First-principles data

r²SCAN predicts that MoCa<sub>5</sub>N<sub>5</sub> (Pbcm, no. 57) has a normalized volume derivative of the magnetic moment, (V/M)(dM/dV) of 0.03 and a bulk modulus −V(∂P/∂V) of 91.1 GPa.

r²SCAN predicts that SnFeNb<sub>6</sub> (Pm-3, no. 200) has a normalized volume derivative of the magnetic moment, (V/M)(dM/dV) of 1.17 and a bulk modulus −V(∂P/∂V) of 170 GPa.

r²SCAN predicts that AuCuV<sub>2</sub> (P4mm, no. 99) has a normalized volume derivative of the magnetic moment, (V/M)(dM/dV) of 2.29 and a bulk modulus −V(∂P/∂V) of 144 GPa.

r²SCAN predicts that IrNiFe<sub>4</sub>Si<sub>2</sub> (P-4m2, no. 115) has a normalized volume derivative of the magnetic moment, (V/M)(dM/dV) of 0.56 and a bulk modulus −V(∂P/∂V) of 225 GPa.

r²SCAN gives Zn<sub>6</sub>NiMn (P4/mmm, no. 123) a normalized volume derivative of the magnetic moment, (V/M)(dM/dV) of 0.74 and a bulk modulus −V(∂P/∂V) of 112 GPa.

r²SCAN gives Al<sub>3</sub>TiZr<sub>2</sub> (P6<sub>3</sub>/mmc, no. 194) a normalized volume derivative of the magnetic moment, (V/M)(dM/dV) of 3.73 and a bulk modulus −V(∂P/∂V) of 115 GPa.

r²SCAN gives In<sub>3</sub>TiZr<sub>2</sub> (Cmmm, no. 65) a normalized volume derivative of the magnetic moment, (V/M)(dM/dV) of 1.83 and a bulk modulus −V(∂P/∂V) of 97.2 GPa.

r²SCAN predicts that CoSbTe (P2/m, no. 10) has a normalized volume derivative of the magnetic moment, (V/M)(dM/dV) of 4.46 and a bulk modulus −V(∂P/∂V) of 95.7 GPa.

r²SCAN gives Ba5Mg4In4 (I4/m) a normalized volume derivative of the magnetic moment, (V/M)(dM/dV) of 3.98 and a bulk modulus −V(∂P/∂V) of 24.3 GPa.

r²SCAN gives Y<sub>4</sub>CS (P2/m, no. 10) a normalized volume derivative of the magnetic moment, (V/M)(dM/dV) of 1.42.

r²SCAN gives MnCu<sub>4</sub>Si<sub>2</sub>S<sub>7</sub> (C2, no. 5) a normalized volume derivative of the magnetic moment, (V/M)(dM/dV) of 0.06 and a bulk modulus −V(∂P/∂V) of 84.9 GPa.

r2SCAN+rVV10 gives InSrBa<sub>2</sub>O (P4/mmm, no. 123) a normalized volume derivative of the magnetic moment, (V/M)(dM/dV) of 0.61 and a bulk modulus −V(∂P/∂V) of 38.3 GPa.

r²SCAN predicts that CuPtRuHf (Pmmm, no. 47) has a normalized volume derivative of the magnetic moment, (V/M)(dM/dV) of 5.47 and a bulk modulus −V(∂P/∂V) of 213 GPa.

r²SCAN predicts that Al<sub>4</sub>CuCo<sub>3</sub> (P4/mmm, no. 123) has a normalized volume derivative of the magnetic moment, (V/M)(dM/dV) of 3.49 and a bulk modulus −V(∂P/∂V) of 163 GPa.

r²SCAN gives Ti2IrGa (Cmmm) a normalized volume derivative of the magnetic moment, (V/M)(dM/dV) of 3.14 and a bulk modulus −V(∂P/∂V) of 179 GPa.

r²SCAN gives VNi4Pd (F-43m) a normalized volume derivative of the magnetic moment, (V/M)(dM/dV) of 5.96 and a bulk modulus −V(∂P/∂V) of 212 GPa.